Task: estimate the r2SCAN+rVV10 result for Cs₂NaYAt₆ in Fm3̄m.
Answer: electron effective mass 1.60 m₀

Q: What does r2SCAN+U+rVV10 give for MgMoF₆ (magnesium molybdenum fluoride) in C2/m?
A: The electron effective mass is 34.00 m₀.